Simulation summary

DFT-r2SCAN gives triclinic TaBiO4 (at T = 300 K) a median free path (heat carriers) of 7.3 nm, a median speed (heat carriers) of 2.0 km/s and a median lifetime (heat carriers) of 4.3 ps.
DFT-HSE06 predicts that Ac3LaN4 (Cmmm, orthorhombic) has a computed least direct gap of 0.53 eV, a computed band gap with spin-orbit coupling of 0.17 eV and a computed least direct gap with spin-orbit coupling of 0.17 eV.
Experiment gives TiO2 (phase not stated) a refractive index of 2.71 (average index). Experiment gives TiO2 (rutile, P42/mnm) an exciton binding energy of 4 meV. HSE06+BSE gives TiO2 (Fd-3m, cubic) a binding energy of the lowest direct exciton of 1.215 eV, an energy of the lowest bright exciton of 3.793 eV and a refractive index at 589 nm with excitons of 1.937.
PBE0 predicts that thortveitite-type Cd2As2O7 (C2/m) has an energy of formation of -1.32 eV/atom.
DFT (LDA) predicts that AlCuLu (P6_3/mmc, hexagonal) has a volume of 17.4 Å³/atom.
r2SCAN+rVV10 predicts that CdBaSb2 (I4/mmm, tetragonal) has a mean Bader charge (Ba) of 1.28 e, a mean Bader charge (Cd) of 0.27 e and a mean Bader charge (Sb) of -0.77 e.
DFT-r2SCAN predicts that MgCu2Al (P63/mmc) has an interband ε2 (3 eV) of 9.4 and an interband ε2 (5 eV) of 4.4.
DFT-PBEsol predicts that diamond (C) ((110) in-plane biaxial strain of +2.4%, no out-of-plane cell relaxation) has an energy relative to the unstrained cell of 23.26 meV/atom and a mean in-plane stress, positive in tension of 27.38 GPa.
r2SCAN+rVV10 predicts that the cementite-type Cr3C(001) surface (11.2 Å thick film) has a surface energy of 3.39 J/m2.
DFT-PBEsol gives Al2CoIr2FeTi2 (P-4m2, tetragonal) a lattice constant a of 4.196 Å, a lattice constant c of 5.940 Å, a density of 10.31 g/cm³ and a mean distance to the nearest neighbour of 2.566 Å.
r2SCAN+rVV10 gives Bi2KCs2Cl9 (P321, trigonal) a computed least direct gap with spin-orbit coupling of 2.66 eV.
DFT-r2SCAN gives Ag2BaSiO4 (I-42m, tetragonal) a nearest neighbours (Si–O) of 1.65 Å, a nearest neighbours (Ag–O) of 2.32 Å and a nearest neighbours (Ba–O) of 2.86 Å.
r2SCAN+D3(BJ) predicts that TaSe2 (P-6m2, hexagonal) has a lowest optical phonon at the zone centre (negative if imaginary) of 14.58 cm⁻¹.
rVV10 gives a two-dimensional crystal of Mn2GeBr6 (C2/m, monoclinic) (1 monolayer) a cleavage energy of 0.26 J/m2.
r2SCAN+rVV10 gives (NH4)2Zn2P6O18·8H2O (P-1, triclinic) an electron mass within layers of 0.51 m_e, an electron density of states mass of 0.51 m_e, an effective density of conduction states at 300 K of 9.1e+18 per cm³, a distance to the next conduction band of 1.68 eV, a hole mass of 9.4 m_e and a hole mass within layers of 14 m_e.
DFT-HSE06 gives Ni_Al in non-crystalline Al50N50 (at.%) (remark: this method missed its lab check in oxides; a learned potential made the glass) a standard deviation over sites of the vertical level above valence band (charge 0 to -1) of 0.40 eV and a standard deviation over sites of the vertical level above valence band (charge -2 to -1) of 0.62 eV.